DFT results

formula & symmetry & functional & centre of gravity of the occupied As 4p states with respect to the Fermi energy [eV] & selenium 4p occupation number per atom & centre of gravity of the occupied Se 4p states with respect to the Fermi energy [eV] \\
\hline
Sn5As4Se & C2/m & r2SCAN & -3.31 & 4.4 & -3.58 \\